Calculated properties

We ran DFT-r2SCAN on a (20-1)-oriented surface of monoclinic Tb2Pd5Ge2 (C2/m, No. 12) and found that its surface energy σ is 1.39 J m-2.
When a dilute Cr dopant in rock-salt tantalum(IV) carbide is calculated with DFT-r2SCAN (remark: it replaces Ta), the solution enthalpy at the solid solubility limit is 0.18 eV, the solute misfit volume is -2.6 Å³ per solute atom and the magnetic moment m of the solute is 2.2 μB.